Computed values

Pb2SiO4 (Imm2) | r2SCAN | calculated bandgap energy 3.5 eV
lithium tantalum niobium oxide Li₂TaNbO₆ (R3̄, #148), (112̄0) face, d_slab = 10.4 Å | PBE (remark: doubtful: the cells may differ in a second way, such as a distortion that only some of them made, so their differences needn't come from the stated change) | surface ionization potential 6.8 eV